Simulation summary

| compound | space group | case | functional | remark | defect pairing energy (negative when pairing is favourable) [eV] |
|---|---|---|---|---|---|
| As2CdCu5S6Se2 | Pm, no. 6 | far configuration | HISS | doubtful: it includes the strain energy of another functional's geometry | -0.292 |
| BaNb6O9Zn | Cm, no. 8 | two solute atoms near each other | HSE12s | doubtful: it includes the strain energy of another functional's geometry | -0.770 |
| Al7Ir4PbTa4 | Fmm2, no. 42 | two solute atoms near each other | CHGNet 0.3.0 (machine-learned potential) | - | -0.375 |
| Al2CaHf5N2 | P1, no. 1 | two solute atoms near each other | mBEEF | doubtful: it includes the strain energy of another functional's geometry | -0.134 |
| Ta9Pd25Si2 | Cm | close pair | HSE | doubtful: it includes the strain energy of another functional's geometry | 1.099 |